Calculated properties

* Cs2K2ZnP2 (R-3m), element: K: r2SCAN+rVV10, harmonic, at constant volume harmonic heat capacity C_V at 298 K (r2SCAN) 167.3 J/(mol K)
* lithium (Li) (Fm-3m): PBEsol direction-averaged CLTE at 300 K 36.80 ppm/K, average Grüneisen parameter at 300 K 0.806, heat capacity C_p at 300 K 23.47 J/(mol K), absolute entropy at 298.15 K 26.33 J/(mol K); vs experiment: Li (Im-3m): linear thermal expansion coefficient 45 10⁻⁶/K (298 K), Grüneisen parameter 0.81, heat capacity 24.41 J/(mol K) (273 to 373 K, mean over 0-100 C); Li (Na type (bcc), Im-3m): standard entropy 29.1 J/(mol K) (298 K)
* Na5Mg (P-62m): PBEsol direction-averaged CLTE at 300 K 48.10 ppm/K, average Grüneisen parameter at 300 K 1.214, heat capacity C_p at 300 K 156.24 J/(mol K), absolute entropy at 298.15 K 268.62 J/(mol K)
* YPd2Be5 (P-6m2): a learned potential, harmonic, on a structure that the potential relaxed and DFT didn't MLIP ratio of the top to the bottom of the first phonon gap (1 if gapless) 1.15, MLIP zero-point energy E_ZPE 61.0 meV per atom, S_vib (298 K, MLIP) 170.4 J/(mol K)
* Al4As3Sb (P3m1): PET-OMAD-S (machine-learned potential) absolute entropy at 298.15 K 239.84 J/(mol K)
* α-NaVO2: harmonic phonons (r2SCAN+U, with PBEsol+U's Born charges) ω_upper/ω_lower of the lowest-lying phonon gap (r2SCAN+U, 1 if none) 1, vibrational zero-point energy at the r2SCAN+U level 64.2 meV per atom, S_vib (298 K, r2SCAN+U) 69.6 J/(mol K), vibrational heat capacity C_v at 298 K from r2SCAN+U harmonic phonons 78.4 J/(mol K)
* rubidium magnesium fluoride (RbMgF3) (Pm-3m): a learned potential, harmonic, at constant volume, on a structure that the potential relaxed and DFT didn't constant-volume heat capacity C_V at 298 K (MLIP, harmonic approximation) 108.0 J/(mol K)
* scandium(III) selenide (Sc2Se3) (R-3): PBEsol, harmonic, at constant volume PBEsol harmonic phonon heat capacity C_V at 298 K 117.5 J/(mol K)
* Zr6RuPb2 (P-62m), element: Ru: a learned potential, harmonic, at constant volume, on a structure that the potential relaxed and DFT didn't constant-volume heat capacity C_V at 298 K (MLIP, harmonic approximation) 216.9 J/(mol K)
* KMgBO3 (P213): r2SCAN, quasi-harmonic to first order, at constant pressure, with the electrons' part, if any C_P (r²SCAN, T = 300 K) 106.2 J/(mol K)
* B19 MoIr (Pmma): PET-OMAD-S (machine-learned potential) lowest zone-center optical phonon frequency (negative if imaginary) 112.8 cm⁻¹, direction-averaged CLTE at 300 K 6.256 ppm/K, average Grüneisen parameter at 300 K 2.129, heat capacity C_p at 300 K 47.76 J/(mol K), absolute entropy at 298.15 K 64.34 J/(mol K)
* LaRhGeSi (Cmcm): PBEsol, quasi-harmonic to first order, at constant pressure isobaric heat capacity C_p at 300 K (PBEsol) 96.4 J/(mol K)
* TiTa4C5 (I4/m): PET-OMAD, quasi-harmonic to first order, at constant pressure, on a structure that the potential relaxed and DFT didn't molar heat capacity C_p at 300 K using a machine-learning force field 184 J/(mol K)
* CsRbCl2 (P4/mmm): PBEsol direction-averaged CLTE at 300 K 38.15 ppm/K, average Grüneisen parameter at 300 K 1.677, heat capacity C_p at 300 K 103.92 J/(mol K), absolute entropy at 298.15 K 202.92 J/(mol K)
* GdY(PO4)2 (I-4m2): r2SCAN, quasi-harmonic to first order, at constant pressure, with the electrons' part, if any C_P (r²SCAN, T = 300 K) 200 J/(mol K)
* Y4AsP2 (C2/c): PBEsol, harmonic ω_upper/ω_lower for the first phonon band gap (PBEsol, 1 if none) 1.28, phonon zero-point energy (ZPE) with the PBEsol functional 34.2 meV per atom, vibrational entropy at 298 K (PBEsol) 219.8 J/(mol K), PBEsol harmonic phonon heat capacity C_V at 298 K 161.7 J/(mol K)